First-principles data

Calculations on Ba$_5$Nb$_2$O$_{10}$ (barium niobium oxide) in Cmc2$_1$ with DFT (r2SCAN) (remark: signs depend on the cell's orientation) yield a nonlinear optical coefficient d$_{32}$ of -1.72 pm/V, a nonlinear optical coefficient d$_{31}$ of 1.52 pm/V and a nonlinear optical coefficient d$_{33}$ of 0.24 pm/V.
With DFT (r2SCAN), we obtain for cubic CsMgPO$_4$·6H$_2$O (remark: signs depend on the cell's orientation) a nonlinear optical coefficient d$_{14}$ of 0.99 pm/V.